Calculated properties

Within r²SCAN, Zr4Ga3 (space group P6/mmm) is found to have an interband ε2 (3 eV) of 17 and an interband ε2 (5 eV) of 12.

Within r²SCAN, YScO3 (space group Imma) is found to have a lowest optical phonon at the zone centre (negative if imaginary) of -100.5 cm⁻¹, a mean electronic relative permittivity of 4.344 and a long-wavelength refractive index (mean over directions) of 2.084.

Within r2SCAN+rVV10 shifted to the HSE06 gap, C16H2Br2F10N4 (space group P-1) is found to have a refractive index at 589 nm (at 48° from a) of 1.54, a refractive index at 589 nm (at 38° from c) of 2.03 and a refractive index at 589 nm (at 42° from a) of 2.40.

CsK3Sc4Te8 (space group Imm2) was studied in r²SCAN, where its formation energy equals -1.5 eV per atom.